With SCAN, we obtain for cubic strontium germanate a cell volume V (Z = 1) of 55.00 Å³.
Calculations on InAl2As2Sb (No. 119) with SevenNet-l3i5 (machine-learned potential) yield a cell volume V of 335.4 Å³ and a number of atoms in the cell of 12.
Calculations on Tl2MgSiS4 (No. 121) with PET-OMat-S (machine-learned potential) yield a cell volume V of 398.5 Å³ and a number of formula units Z of 2.
With GGA-PBEsol, we obtain for ordered Mg0.25Zn0.75S0.5Se0.5 (No. 156) a cell volume V of 173.0 Å³ and a number of atoms in the cell of 8.
With AM05, we obtain for CdScS2 (R-3m) a cell volume V (hexagonal axes, Z = 3) of 234.3 Å³.
With r²SCAN, we obtain for Re2Ti (No. 139) a cell volume V (6 atoms) of 89.34 Å³.
Calculations on AlCuTm (No. 189) with r²SCAN yield a cell volume V (Z = 3) of 163.7 Å³.
Calculations on WO2Cl (No. 123) with PW91 yield a cell volume V of 71.36 Å³, a number of atoms in the cell of 4 and a volume per atom of 17.84 Å³.
Calculations on AlGeSbO6 (No. 149) with r²SCAN yield a cell volume V (Z = 1) of 86.85 Å³.
With GGA-PBEsol, we obtain for PtRhScCd (No. 216) a cell volume V of 261.3 Å³ and a number of atoms in the cell of 16.
Calculations on GaCaLi (No. 62) with GGA-PBEsol yield a cell volume V of 263.5 Å³ and a number of formula units Z of 4.
With r²SCAN, we obtain for AgSb (No. 156) a cell volume V of 93.00 Å³ and a number of formula units Z of 2.
Calculations on Be2F3I (No. 8) with DFT-LDA yield a cell volume V of 208.5 Å³, a number of formula units Z of 2 and a volume per atom of 17.38 Å³.
Calculations on PdRu3Hf8 (No. 123) with HSE03 yield a cell volume V of 225.5 Å³, a number of atoms in the cell of 12 and a volume per atom of 18.79 Å³.
With GGA-PBEsol, we obtain for ordered MgSe0.125Te0.875 (No. 156) a cell volume V (16 atoms) of 518.6 Å³.
With HSE, we obtain for antiperovskite Sr3SbN (Pm-3m) a cell volume V of 138.9 Å³ and a number of formula units Z of 1.
Calculations on cesium hexafluorosilicate (No. 225) with r²SCAN yield a cell volume V of 701.3 Å³, a number of atoms in the cell of 36 and a volume per atom of 19.48 Å³.
Calculations on TeI4 (I41/amd) with optB88-vdW yield a cell volume V of 3398 Å³ and a number of atoms in the cell of 80.
Calculations on Ba2IrNiZn6 (R-3m) with r2SCAN+rVV10 yield a cell volume V (hexagonal axes, 30 atoms) of 633.6 Å³.
With GGA-PBEsol, we obtain for InAl2Fe3Co6 (No. 71) a cell volume V of 280.3 Å³ and a number of formula units Z of 2.
Calculations on ordered Mo0.5W0.5C (No. 194) with GGA-PBEsol yield a cell volume V of 82.22 Å³, a number of atoms in the cell of 8 and a volume per atom of 10.28 Å³.
With r²SCAN, we obtain for NaSbSe2 (R-3m) a cell volume V (hexagonal axes, 12 atoms) of 310.1 Å³.
Calculations on AgTaZr (No. 129) with r²SCAN yield a cell volume V of 115.1 Å³, a number of atoms in the cell of 6 and a volume per atom of 19.19 Å³.
Calculations on AuBa2P (No. 160) with optB88-vdW yield a cell volume V (hexagonal axes, 12 atoms) of 441.1 Å³.
With r2SCAN+rVV10, we obtain for Y6Ca2S7 (No. 225) a cell volume V (Z = 4) of 1342 Å³.
With GFN1-xTB (tight binding), we obtain for karrooite (magnesium dititanate) (No. 63) a cell volume V of 318.4 Å³ and a number of atoms in the cell of 32.
Calculations on SrCsAs (No. 129) with BEEF-vdW yield a cell volume V (6 atoms) of 259.3 Å³ and a volume per atom of 43.21 Å³.
With PET-OMat-S (machine-learned potential), we obtain for TeO3 (R-3c) a cell volume V (hexagonal axes) of 291.7 Å³, a number of formula units Z of 6 and a volume per atom of 12.16 Å³.
With PET-OMat-S (machine-learned potential), we obtain for hexagonal close-packed zirconium a cell volume V (2 atoms) of 46.79 Å³.
With GGA-PBEsol, we obtain for TiTaGe2Si2 (F222) a cell volume V (24 atoms) of 355.6 Å³.
With GGA-PBE, we obtain for CdTaSe2 (No. 187) a cell volume V (Z = 1) of 96.24 Å³.
With HSE, we obtain for ZnCd2Se3 (No. 156) a cell volume V of 162.0 Å³, a number of formula units Z of 1 and a volume per atom of 27.00 Å³.